Computed values

With r2SCAN+rVV10, we obtain for thallium phosphide (space group No. 14) a total magnetic moment per formula unit of 0.00 μB.